Calculated properties

V4MnRh5 intermetallic (#123)
functional: r²SCAN
average QTAIM atomic volume of V: 9.7 Å³
average QTAIM atomic volume of Mn: 11.2 Å³
average QTAIM atomic volume of Rh: 17.4 Å³

Cu6InSn intermetallic (#187), (11-20) facet, 8.1 Å film
functional: HSE06
remark: doubtful
work function: 4.12 eV